First-principles data

Formula  Space group  Theory  Result
Cd2SSe  P-4m2  revPBE+D3(BJ)  unit cell volume 107.1 Å³; number of formula units Z 1
rock-salt ScSe  Fm-3m  PBEsol  unit-cell volume (8 atoms) 156.8 Å³
CsNa4  Immm  r2SCAN  volume of the conventional unit cell 519.9 Å³; number of formula units Z 2
Al4Ga3P2As5  #8  PET-OMat-S (machine-learned potential)  unit cell volume (Z = 2) 638.4 Å³
ordered InAs0.25Sb0.75  #156  r2SCAN  volume of the unit cell 268.2 Å³; number of atoms in the cell 8; volume per atom 33.52 Å³
Sn2Hf2Se5S  #31  HSE06+D3  unit-cell volume 493.6 Å³; number of formula units Z 2
NaCl-type YS  -  PBEsol  volume of the conventional unit cell (Z = 4) 162.7 Å³
L12 Al3Y  -  LDA  cell volume V 73.24 Å³; number of atoms in the cell 4